DFT results

| compound | space group | theory | result |
|---|---|---|---|
| MgS2Se2Zn3 | #160 | r²SCAN | unit cell volume (hexagonal axes) 525.6 Å³; number of formula units Z 3; volume per atom 21.90 Å³ |
| In3PSb2 | #44 | GGA-PBEsol | unit cell volume (Z = 2) 375.3 Å³; volume per atom 31.27 Å³ |
| AlGaN2 | #115 | GGA-PBEsol | unit cell volume 87.48 Å³; number of formula units Z 2; volume per atom 10.94 Å³ |
| Ba4O5Sr | #87 | r²SCAN | unit cell volume 409.2 Å³; number of formula units Z 2; volume per atom 20.46 Å³ |